1. MgZnNiPtS4 (space group Pmm2): r2SCAN+rVV10 total spin moment per formula unit 0.00 μB
2. Dy2PtSn (space group P21/m): r2SCAN+rVV10 (remark: 4f moments left out) net moment 0.00 μB/formula unit
3. HgInGaTe4 (space group I-4): r2SCAN+rVV10 magnetic moment per formula unit 0.00 μB
4. Mo9Se11 (space group Cmcm): r²SCAN net moment 0.00 μB per formula unit
5. Na2BaMnO4F (space group I4/mcm): r²SCAN magnetic moment 0.00 μB/formula unit
6. Ti2SiC (space group R-3m): r²SCAN magnetic moment per formula unit 0.00 μB
7. orthorhombic CaGe2O5: HSE06 magnetic moment per formula unit 0.00 μB
8. NaY2Rh2O7 (space group Cmc21): r2SCAN+rVV10 magnetic moment 0.00 μB per formula unit
9. Ta2CrB2 (space group P4/mbm): r²SCAN magnetic moment 0.00 μB/formula unit
10. ScTiS (space group P4/nmm): r²SCAN (remark: other calculations of this phase find no net moment) net moment 0.73 μB per formula unit
11. Mn4Fe2PbSi (space group P-4m2): SOGGA11 (remark: doubtful; another spin order may be lower) total spin moment 4.14 μB per formula unit
12. ScMnNi4 (space group F-43m): HSE06 magnetic moment 5.84 μB/formula unit
13. Mn2Pt3Ni2 (space group Cm): optPBE-vdW (remark: another spin order may be lower) magnetic moment 9.30 μB/formula unit
14. Sc4Zr2Tc3Al3 (space group P-3m1): r²SCAN net magnetic moment 0.00 μB per formula unit
15. MgZr2O5 (space group Cmcm): r²SCAN magnetic moment 0.00 μB/formula unit
16. SrEuCu2Se2F2 (space group P4mm): r²SCAN magnetic moment 7.00 μB per formula unit